crystal & symmetry & case & functional & result \\
\hline
orthorhombic La$_{3}$TiAl$_{2}$O$_{9}$ & Cmmm, orthorhombic & neutral oxygen vacancy (site 3 of 4), 30-atom supercell & PBEsol+DMFT & largest persistent d-electron local moment in the paramagnet 0.814 Bohr magnetons; largest instantaneous d-electron local moment 1.349 Bohr magnetons \\
2H-molybdenum ditelluride & P6$_{3}$/mmc, hexagonal & +3.6% shear, axes [11$\bar{2}$0] and [0001] & PBEsol+DMFT & largest persistent d-electron local moment in the paramagnet 0.012 Bohr magnetons; largest instantaneous d-electron local moment 1.786 Bohr magnetons \\
VPt5 & Cmmm & - & PBEsol+DMFT & largest persistent d-electron local moment in the paramagnet 0.765 Bohr magnetons; largest instantaneous d-electron local moment 2.001 Bohr magnetons; effective mass enhancement 1.304 \\
Ti2InAl & P4/mmm & - & PBEsol+DMFT & largest persistent d-electron local moment in the paramagnet 0.320 Bohr magnetons; largest instantaneous d-electron local moment 1.669 Bohr magnetons; effective mass enhancement 1.330 \\
orthorhombic YNi$_{4}$Sn & Cmmm, orthorhombic & - & PBEsol+DMFT & largest persistent d-electron local moment in the paramagnet 0.092 Bohr magnetons; largest instantaneous d-electron local moment 1.006 Bohr magnetons; effective mass enhancement 1.435 \\
trigonal TiTaGaC & P$\bar{3}$m1, trigonal & using the HfTaGaC cell parameters & PBEsol+DMFT & largest persistent d-electron local moment in the paramagnet 0.051 Bohr magnetons; largest instantaneous d-electron local moment 1.558 Bohr magnetons; effective mass enhancement 1.047 \\
Mn2AlO6 & P-31m & (10-10) surface, 4.1 Å film & PBEsol+DMFT & largest persistent d-electron local moment in the paramagnet 2.526 Bohr magnetons; largest instantaneous d-electron local moment 2.850 Bohr magnetons \\
monoclinic RhTeBr & C2/m, monoclinic & - & PBEsol+DMFT & largest persistent d-electron local moment in the paramagnet 0.000 Bohr magnetons; largest instantaneous d-electron local moment 1.142 Bohr magnetons \\
tetragonal RuCu$_{3}$Al$_{4}$ & P4/mmm, tetragonal & neutral copper vacancy (site 2 of 3), 32-atom supercell & PBEsol+DMFT & largest persistent d-electron local moment in the paramagnet 0.095 Bohr magnetons; largest instantaneous d-electron local moment 1.337 Bohr magnetons \\
trigonal FeCo$_{4}$Mn & P3m1, trigonal & - & PBEsol+DMFT & largest persistent d-electron local moment in the paramagnet 2.430 Bohr magnetons; largest instantaneous d-electron local moment 3.016 Bohr magnetons \\
tetragonal PbVO$_{2}$H & P4/mmm, tetragonal & using the BaVO$_{2}$H cell parameters & PBEsol+DMFT & largest persistent d-electron local moment in the paramagnet 1.813 Bohr magnetons; largest instantaneous d-electron local moment 2.186 Bohr magnetons; effective mass enhancement 5.473 \\
Co3Cu3Sn2 & Pmmm & - & PBEsol+DMFT & largest persistent d-electron local moment in the paramagnet 0.787 Bohr magnetons; largest instantaneous d-electron local moment 1.516 Bohr magnetons; effective mass enhancement 2.138 \\
orthorhombic Co$_{2}$PtNi & Pmma, orthorhombic & - & PBEsol+DMFT & largest persistent d-electron local moment in the paramagnet 0.940 Bohr magnetons; largest instantaneous d-electron local moment 1.679 Bohr magnetons; effective mass enhancement 2.311 \\
tetragonal CrGeAl$_{2}$ & I4/mmm, tetragonal & external pressure of 20 GPa & PBEsol+DMFT & largest persistent d-electron local moment in the paramagnet 1.268 Bohr magnetons; largest instantaneous d-electron local moment 2.201 Bohr magnetons \\
cubic RuCoAl & F$\bar{4}$3m, cubic & neutral cobalt vacancy, 24-atom supercell & PBEsol+DMFT & largest persistent d-electron local moment in the paramagnet 1.129 Bohr magnetons; largest instantaneous d-electron local moment 1.763 Bohr magnetons \\
tetragonal Ti$_{2}$Pt & I4/mmm, tetragonal & - & PBEsol+DMFT & largest persistent d-electron local moment in the paramagnet 0.096 Bohr magnetons; largest instantaneous d-electron local moment 1.631 Bohr magnetons; effective mass enhancement 1.136 \\
CuTiP2 & P4/nmm & - & PBEsol+DMFT & largest persistent d-electron local moment in the paramagnet 0.103 Bohr magnetons; largest instantaneous d-electron local moment 1.606 Bohr magnetons; effective mass enhancement 1.111 \\
triclinic H$_{2}$CuSeO$_{5}$ & P$\bar{1}$, triclinic & substitutional fluorine impurity at the oxygen site (site 5 of 5), 1 out of 20 & PBEsol+DMFT & largest persistent d-electron local moment in the paramagnet 0.957 Bohr magnetons; largest instantaneous d-electron local moment 1.000 Bohr magnetons \\
hexagonal Sc$_{2}$TiO & P6$_{3}$/mmc, hexagonal & +2% biaxial strain in (0001), no Poisson relaxation & PBEsol+DMFT & largest persistent d-electron local moment in the paramagnet 0.224 Bohr magnetons; largest instantaneous d-electron local moment 1.691 Bohr magnetons; effective mass enhancement 1.123 \\
cubic VAu$_{7}$ & Fm$\bar{3}$m, cubic & - & PBEsol+DMFT & largest persistent d-electron local moment in the paramagnet 3.359 Bohr magnetons; largest instantaneous d-electron local moment 3.503 Bohr magnetons \\
orthorhombic Nb$_{2}$Mo & Cmcm, orthorhombic & - & PBEsol+DMFT & largest persistent d-electron local moment in the paramagnet 0.090 Bohr magnetons; largest instantaneous d-electron local moment 1.744 Bohr magnetons; effective mass enhancement 1.102 \\
cubic Hf$_{2}$Co$_{6}$C & Fm$\bar{3}$m, cubic & - & PBEsol+DMFT & largest persistent d-electron local moment in the paramagnet 0.230 Bohr magnetons; largest instantaneous d-electron local moment 1.419 Bohr magnetons; effective mass enhancement 1.510 \\
tetragonal Sr$_{2}$Pd$_{4}$Si$_{3}$ & I$\bar{4}$m2, tetragonal & - & PBEsol+DMFT & largest persistent d-electron local moment in the paramagnet 0.017 Bohr magnetons; largest instantaneous d-electron local moment 0.642 Bohr magnetons; effective mass enhancement 1.003 \\
tetragonal YRu$_{2}$P$_{2}$ & I4/mmm, tetragonal & - & PBEsol+DMFT & largest persistent d-electron local moment in the paramagnet 0.063 Bohr magnetons; largest instantaneous d-electron local moment 1.441 Bohr magnetons; effective mass enhancement 1.072 \\